Simulation summary

1. cubic YScRhNi (F4̄3m, No. 216): SevenNet-l3i5 (machine-learned potential) volume of the conventional unit cell (16 atoms) 293.8 Å³, volume per atom 18.36 Å³
2. hexagonal NbMo₃N₄ (P6̄m2, No. 187): r²SCAN volume of the conventional unit cell (Z = 1) 81.60 Å³
3. K2PtAt6 (P4/mnc): r2SCAN+rVV10 volume of the conventional unit cell 713.2 Å³, number of formula units Z 2, volume per atom 39.62 Å³
4. tetragonal Ba₂ZrPbO₆ (P4/mmm, No. 123): PBE volume of the conventional unit cell (Z = 1) 156.7 Å³
5. rhombohedral In₄PAs₂Sb (R3m, No. 160): PET-OMat-S (machine-learned potential) volume of the conventional unit cell (hexagonal axes) 731.9 Å³, number of atoms in the cell 24
6. monoclinic Ag₁₆Hg₈CrSn₇Se₃₂ (Cm, No. 8): r2SCAN+rVV10 volume of the conventional unit cell 3497 Å³, number of atoms in the cell 128, volume per atom 27.32 Å³
7. Sc4CCl5 (C2/m): r²SCAN volume of the conventional unit cell (20 atoms) 395.8 Å³
8. NiAs-type MgO (P6₃/mmc, No. 194): PET-MAD-S 1.6 (machine-learned potential) volume of the conventional unit cell 37.70 Å³, number of atoms in the cell 4
9. CaIn2 (P63/mmc): PBE volume of the conventional unit cell 166.4 Å³, number of formula units Z 2
10. tetragonal Cs₂ZnCo₂Se₄ (P4₂/nnm, No. 134): r2SCAN+rVV10 volume of the conventional unit cell 484.9 Å³, number of formula units Z 2
11. hexagonal MoAlB₄ (P6/mmm, No. 191): HSE12s volume of the conventional unit cell 50.92 Å³, number of atoms in the cell 6
12. MgCoGaO4 (Imma): PBEsol volume of the conventional unit cell (28 atoms) 269.5 Å³